- Ni$_2$P$_2$O$_7$ (C2/m): r2SCAN+U total spin moment 0.00 μB/formula unit